DFT results

r2SCAN with HSE06 band edges predicts that Mg on Cu's site in Cu2GaAlO4 (P-3m1) has a charge-state transition level (+1/0) referenced to the VBM of 2.45 eV and a charge-state transition level (+1/0) under the CBM of 0.44 eV.
r2SCAN with HSE06 band edges gives a Ga(i) center in ordered Ga1.75Al0.25O3 (No. 2) (remark: further charges may be stable) a charge-state transition level (+3/+1) referenced to the VBM of 3.63 eV and a charge-state transition level (+3/+1) under the CBM of 0.75 eV.
r2SCAN with HSE06 band edges gives Zn vacancy in Mg2ZnSeS2 (Cmc21) a charge-state transition level (+2/0) referenced to the VBM of 0.91 eV, a charge-state transition level (+2/0) under the CBM of 2.90 eV, a charge-state transition level (0/-1) referenced to the VBM of 1.34 eV, a charge-state transition level (0/-1) under the CBM of 2.47 eV, a charge-state transition level (-1/-2) referenced to the VBM of 1.72 eV and a charge-state transition level (-1/-2) under the CBM of 2.09 eV.
HSE06 hybrid DFT gives a La(Ba) center in BaAg2S2 (No. 164) a charge-state transition level (+1/0) referenced to the VBM of 1.95 eV and a charge-state transition level (+1/0) under the CBM of 0.01 eV.
r2SCAN meta-GGA predicts that La on Hf's site next to Si on Hf's site in HfSiO4 (I41/amd) (remark: the host may rearrange around La_Hf–Si_Hf(+1)) has a charge-state transition level (+1/0) referenced to the VBM of 0.11 eV.
r2SCAN+rVV10 with HSE06 band edges predicts that Cu vacancy in Cu2MgGeTe4 (I-42m) has a charge-state transition level (0/-1) referenced to the VBM of 0.05 eV and a charge-state transition level (0/-1) under the CBM of 0.83 eV.
DD-RSH-CAM predicts that a Sb(Sn) center in ilmenite-type zinc tin trioxide (No. 148) has a charge-state transition level (+1/0) referenced to the VBM of 4.62 eV and a charge-state transition level (+1/0) under the CBM of 0.02 eV.
HSE06 hybrid DFT gives a Mg(Cu) center in Cu3NbSe2S2 (No. 35) (4c (0.25, 0.25, 0.48)) (remark: further charges may be stable) a charge-state transition level (+1/0) referenced to the VBM of 1.65 eV and a charge-state transition level (+1/0) under the CBM of 0.67 eV.
r2SCAN+rVV10 with HSE06 band edges gives a V(Sn) center in SnSiSe3 (No. 14) (remark: further charges may be stable) a charge-state transition level (-1/-2) referenced to the VBM of 0.60 eV and a charge-state transition level (-1/-2) under the CBM of 1.61 eV.
HSE06 hybrid DFT gives a V(Se) center in Ag2CdSiSe3S (No. 8) (site at 0.67 0 0.24, multiplicity 2, Wyckoff letter a) a charge-state transition level (+2/0) referenced to the VBM of 0.39 eV, a charge-state transition level (+2/0) under the CBM of 1.12 eV, a charge-state transition level (0/-1) referenced to the VBM of 1.24 eV and a charge-state transition level (0/-1) under the CBM of 0.27 eV.
HSE06 hybrid DFT predicts that a Cr(Dy) center in cubic dysprosium sesquioxide (site at 0 0 0, multiplicity 8, Wyckoff letter a) (remark: 4f levels left out) has a charge-state transition level (+2/+1) referenced to the VBM of 0.47 eV, a charge-state transition level (+2/+1) under the CBM of 5.01 eV, a charge-state transition level (+1/0) referenced to the VBM of 1.33 eV, a charge-state transition level (+1/0) under the CBM of 4.15 eV, a charge-state transition level (0/-1) referenced to the VBM of 4.24 eV and a charge-state transition level (0/-1) under the CBM of 1.24 eV.
PBE0 predicts that Al on Ga's site next to a vacancy of O in beta-Ga2O3 (C2/m) (remark: Al_Ga–v_O(+2) has rearranged away from the named sites) has a charge-state transition level (+2/0) referenced to the VBM of 3.22 eV.